Computed values

Within r²SCAN + spin-orbit coupling, Al1 Li1 Na2 P2 (Cmce, no. 64) is found to have a valence-band spin splitting of 0.00 meV, a coefficient α of the SOC-induced valence-band spin splitting of 0.00 eV Å, a spin splitting of the conduction band of 0.00 meV and a linear spin-splitting coefficient of the conduction band of 0.00 eV Å.